SevenNet-l3i5 (machine-learned potential) run on CuWMoAl in F-43m finished: lowest zone-center optical phonon frequency (negative if imaginary) = 112.6 cm-1
r2SCANh run on Ba2LuBiO6 in Fm-3m finished: theoretical band gap = 3.4 eV
r2SCAN meta-GGA run on CsCl-type CaHg in Pm-3m finished: flat-surface solar absorptance = 25 %, plasmonic quality factor −ε1/ε2 at 555 nm = 1.49, optical reflectivity at a wavelength of 555 nm = 69 %, daylight transmittance at a film thickness of 10 nm = 54 %, reflectance difference between polarizations at 555 nm = 0 points, plasma frequency anisotropy ωp,mid/ωp,max along the principal axes = 1
DFT (PBEsol) run on Al2 N1 P1 in R3m (remark: doubtful: differences from other cells or methods may come from unequal k-meshes, smearings or other settings) finished: average linear CTE at 300 K = 5.103 ppm/K, CTE perpendicular to c at 300 K = 6.699 ppm/K, linear thermal expansivity along c at 300 K = 1.911 ppm/K, average Grüneisen parameter at 300 K = 0.805
r2SCAN with independent particles and HSE06's gap run on RbKP2O6 in C2, gap: HSE06, wavelength: 589, thickness: 500 finished: independent-particle electronic dielectric constant = 2.29
r2SCAN+rVV10 run on RbNaSeO3 in P-3m1 finished: total magnetic moment per atom = 0.0 μ_B/atom
DFT (PBE) run on Be3 Cs2 S4 in C222 finished: formation enthalpy = -1.1 eV atom⁻¹
r2SCAN meta-GGA run on Ca1 Mg1 N4 Zr2 in R3m finished: theoretical density = 4.82 g/cm3, energy relative to the most stable decomposition products = 78 meV per atom, cohesive energy = 5.90 eV atom⁻¹
DFT (PBEsol) run on body-centered cubic Ba, pressurized to 3 GPa finished: c44 = 14.54 GPa, Poisson's ratio (Voigt–Reuss–Hill average) = 0.286; vs observed: Ba (Im-3m) at ambient pressure: C44 = 9.5 GPa (single crystal); Ba (bcc, Im-3m) at ambient pressure: Poisson's ratio = 0.28 (polycrystal, derived from measured elastic moduli)
HSE06 hybrid DFT run on Al1 B2 Ga1 O6 in C2/c finished: theoretical band gap = 7.0 eV
r2SCAN meta-GGA run on Ga1 Ge1 Li1 Pd1 in Pbam finished: theoretical band gap = 0.0 eV
r2SCAN meta-GGA run on B1 H1 N2 Sr2 in R-3m finished: total magnetic moment per atom = 0.0 μ_B/atom
r2SCAN meta-GGA run on Ge2 O6 Si1 in C2 finished: theoretical density = 3.76 g/cm3, energy relative to the most stable decomposition products = 48 meV per atom, cohesive energy = 5.45 eV atom⁻¹
HSE06+D3 run on I2 Mg2 Te1 in R-3m finished: average volume per atom = 29 Å³ per atom
r2SCAN run on SnS containing 10^19.3 Ag atoms/cm³, grown at 650 °C and anion richness 1 (0 = anion-poor, 1 = anion-rich) finished: log10 of the hole concentration in cm⁻³ = 20.34, log10 of the number of compensating elementary charges per cm³ = 15.6, log10 of the solid solubility limit in atoms/cm³ = 20.01, supersaturation expressed as a chemical potential difference = -0.145 eV
r2SCAN+D4 run on Hg1 O4 Pt2 in I4_1/a, NM calculation finished: theoretical density = 12.41 g/cm3, DOS at EF = 0.395 per eV per atom